DFT results

HSE06+SOC gives tetragonal strontium indium aluminum telluride SrInAlTe₄ (P4/nbm) an undoped electrical conductivity over relaxation time along the a axis at 900 K of 0.0021 ×10¹⁸ per Ω m s and a σ_cc/τ at zero doping and T = 900 K of 0.0048 ×10¹⁸ per Ω m s.
HSE06+SOC gives ZrTi2N4 (Cmcm) a σ_cc/τ at zero doping and T = 300 K of 15 ×10¹⁸ per Ω m s, a σ_cc/τ at zero doping and T = 600 K of 18 ×10¹⁸ per Ω m s and a σ_cc/τ at zero doping and T = 900 K of 21 ×10¹⁸ per Ω m s.